Within r2SCAN+rVV10, orthorhombic BaZnMnTe₃ in Cmcm, no. 63 is found to have a net spin moment of 0.00 μ_B/atom.
Within HSE06 hybrid DFT, triclinic Zn₂V₃O₈ in P1̄, no. 2 is found to have a size of the largest magnetic moment inside any vanadium atomic sphere of 0.79 μ_B.
monoclinic KBeGaCl₄ in P2₁/m, no. 11 was studied in r2SCAN+rVV10, where its E above hull equals 65 meV per atom, its cohesive energy equals 3.51 eV/atom and its mass density equals 2.51 g/cm^3.
amorphous silicon potassium boron oxide (Si₀.₆₁K₀.₂₈B₀.₁₁O₁.₅₂₅) was studied in r2SCAN+rVV10 (remark: a learned potential made the glass), where its ρ equals 2.214 g/cm^3, its E equals 35.326 GPa, its average cation coordination number equals 4.600, its average bond length d_avg equals 2.091 Å and its formation energy E_f equals -2.802 eV/atom.
Within HSE06+BSE, scheelite-type BaWO₄ in I4₁/a, no. 88 (+2% (100) biaxial strain, out-of-plane dimension fixed) is found to have a ground-state direct-exciton binding energy of 2.143 eV, a lowest optically allowed excitonic transition energy of 4.582 eV and a n(589 nm) with excitonic effects of 1.898. Experimentally, unstrained BaWO4 (tetragonal, I41/a) has a refractive index of 1.84 (at 1064 nm).
Within r2SCAN+rVV10, a (101̄)-oriented monoclinic ordered AgI₁.₅Br₀.₅ surface in P2₁/m, no. 11 (remark: perhaps lowered by a distortion) is found to have a specific surface energy of 0.23 J/m^2.
Within HSE06 hybrid DFT, V_N in γ-Ge₃N₄ is found to have a charge-state transition level (2+/3+) referenced to the VBM of 0.80 eV, a charge-state transition level (2+/3+) under the CBM of 2.64 eV, a charge-state transition level (+/2+) referenced to the VBM of 0.90 eV, a charge-state transition level (+/2+) under the CBM of 2.54 eV, a charge-state transition level (0/+) referenced to the VBM of 2.87 eV and a charge-state transition level (0/+) under the CBM of 0.57 eV.
Within r2SCAN meta-GGA, orthorhombic LaMg₂TaN₄ in Pmn2₁, no. 31 is found to have a spontaneous polarization of 93.8 μC/cm2, an upper bound on the polarization switching barrier of 80.2 meV per atom, an upper limit on the depth of the polar energy well of 80.2 meV per atom, an intrinsic coercive field E_c (upper bound) of 27.0 MV/cm and an energy of the nonpolar reference structure relative to the polar phase of 80.2 meV per atom.
Within r2SCAN meta-GGA, the (001) surface of Sr2Zn4Ga3Sn in P-4m2 (ending in Sr over Ga) is found to have a work function of 2.36 eV.
Within r2SCAN meta-GGA, ZrCu5 on α-Ga2O3(0001) is found to have an interface energy per unit area of -1.66 J/m^2.
Within r2SCAN meta-GGA, orthorhombic YNbPd₂Sn₂ in Pmn2₁, no. 31 is found to have an E_form of -0.68 eV/atom.
Within HSE06 hybrid DFT, hexagonal Y₂O₂S in P3̄m1, no. 164 is found to have a theoretical minimum direct band gap of 4.38 eV, a mass density of 4.92 g/cm^3 and an energy relative to competing phases of -96 meV per atom. When it is measured, the density is 4.89 g/cm³ (hexagonal).
Within r2SCAN+rVV10, monoclinic RhH₂F₆ in C2/c, no. 15 is found to have an E above hull of 51 meV per atom, a cohesive energy of 3.38 eV/atom and a mass density of 3.62 g/cm^3.
rhombohedral Ba₄TiRu₃O₁₂ in R3̄m, no. 166 was studied in r2SCAN meta-GGA, where its highest spin moment in any atom-centred sphere equals 1.08 μ_B.
Within r2SCAN meta-GGA, orthorhombic NbCoMo₄ in Cmm2, no. 35 (+2.4% isotropic strain within the (001) plane) is found to have a unit-cell parameter a of 3.315 Å, a b of 4.421 Å, a unit-cell parameter c of 12.63 Å, a mass density of 9.614 g/cm^3, an average distance from each atom to its closest neighbor of 2.608 Å and a shortest bond length from Co to its first coordination sphere of 2.464 Å.
Within r2SCAN+rVV10, orthorhombic TlBa₂SbS₅ in Cmc2₁, no. 36 is found to have a V_zz at the Tl nucleus of 20.8 ×10²¹ V/m², a thallium electric field gradient (EFG) asymmetry parameter of 0.58, a V_zz at the Sb nucleus of -17.8 ×10²¹ V/m², an antimony electric field gradient (EFG) asymmetry parameter of 0.01, a Sb NQCC (absolute value) of 234 MHz and a highest zero-field quadrupole resonance frequency of the Sb nuclei of 70.2 MHz.
Within DFT (PBEsol), rhombohedral Na₂SiSeO₆ in R3, no. 146 (+2.25% isotropic strain within the (112̄0) plane) is found to have a lowest zone-centre optic mode frequency (negative when imaginary) of 179.1 1/cm, an orientationally averaged electronic relative permittivity ε_r,∞ of 3.316 and a n_avg (long-wavelength limit, mean over directions) of 1.821.
monoclinic Y₈Zn₂In in C2/m, no. 12 was studied in r2SCAN meta-GGA, where its imaginary part of the dielectric constant due to interband transitions at 0.5 eV equals 55, its imaginary part of the dielectric constant due to interband transitions at 0.75 eV equals 36, its imaginary part of the dielectric constant due to interband transitions at 1 eV equals 34, its imaginary part of the dielectric constant due to interband transitions at 1.25 eV equals 28, its imaginary part of the dielectric constant due to interband transitions at 1.5 eV equals 24 and its imaginary part of the dielectric constant due to interband transitions at 2 eV equals 20.
Within r2SCAN meta-GGA, triclinic BSeS in P1̄, no. 2 is found to have a theoretical bandgap energy of 1.99 eV.
hexagonal ScNiGa in P6̄2m, no. 189 (uniaxial strain ε = -1.5% along [11̄00]) was studied in vdW-DF2 (remark: doubtful), where its DOS within ~0.2 eV of E_F equals 0.735 states/eV per atom.
Within r2SCAN meta-GGA, tetragonal ordered RhIn₀.₂Ga₀.₈ in P4/mmm, no. 123 is found to have a R(450 nm) of 46 %, a R(550 nm) of 47 %, a R(633 nm) of 46 % and a R(650 nm) of 46 %.
Within GW (G₀W₀@PBE), rutile MgF2 in P42/mnm is found to have a theoretical minimum direct band gap of 11.50 eV. Experiment gives it an optical gap of 11.8 eV (single crystal).
monoclinic Fe₇Ga₃ in C2/m, no. 12 was studied in r2SCAN meta-GGA, where its shear modulus of elasticity equals 49.4 GPa, its E equals 134 GPa, its Poisson ratio (ν) equals 0.35, its mass density equals 8.06 g/cm^3, its bulk modulus −V(∂P/∂V) equals 150 GPa and its A^U equals 11.
Within HSE06 hybrid DFT, neutral V_La in cubic LaScAl₂ in Fm3̄m, no. 225 (supercell size: 32 atoms, reference: pure elements) (remark: doubtful: it includes the strain energy of another functional's geometry) is found to have a ΔE_f of 1.01 eV.
Within r2SCAN meta-GGA, trigonal Y₂O in P3̄m1, no. 164 (fixed Sc₂O cell) is found to have an elastic constant C13 of 142.6 GPa, an elastic constant C33 of 272.7 GPa, an elastic constant C44 of 7.50 GPa and a VRH Poisson's ratio of 0.417.
Within r2SCAN+U, hexagonal Sr₅Mn₃O₁₂F in P6₃/m, no. 176 is found to have an electron effective mass of 8.60 m₀.
monoclinic Y₂Ru₂Al in C2/c, no. 15 was studied in r2SCAN meta-GGA, where its bulk resistivity times mean free path along the axis where the product is largest equals 25.6 ×10⁻¹⁶ Ω m².
Within r2SCAN+rVV10, monoclinic Ba₆GaBr₅ in C2/m, no. 12 is found to have a Br 4p electron count per atom (filled states) of 5.7 and an E_F-referenced center of mass of the occupied Br 4p partial DOS of -6.16 eV.
tetragonal AgGaS₂ was studied in r2SCAN meta-GGA, where its ion-clamped dielectric constant equals 6.25, its ionic dielectric constant equals 2.79, its refraction index equals 2.50, its n_max − n_min equals 0.061, its electronic zero-frequency reflectivity R(0) equals 0.184 and its electronic polarisability equals 13.1 Å³ per formula unit. As measured, it has an electronic permittivity of 5.7 (chalcopyrite), a refractive index of 2.32 (chalcopyrite) and a size of the birefringence of 0.054 (ne < no).
Within HSE06 hybrid DFT, orthorhombic Dy₂ZrS₅ in Pnma, no. 62 (remark: 4f moments left out) is found to have a net spin moment of 0.00 μ_B/atom.
The selenium 3d core state in cubic ordered CdTe₀.₂₅Se₀.₇₅ in P4̄3m, no. 215 (reference: 2H-NbSe2, in space group 194) was studied in r2SCAN meta-GGA, where its binding energy E_B (E_VBM = 0) equals 53.19 eV, its core-level shift equals 0.09 eV, its initial-state shift equals -0.50 eV and its screening contribution to the core-level shift equals 0.59 eV.
Within HSE06+SOC, p-type conduction in rhombohedral InSnTe in R3̄m, no. 166 is found to have a largest ratio of power factor to scattering time at 300 K with a thermopower of at least 100 μV/K in magnitude of 3.8 ×10¹⁰ W/(m K² s).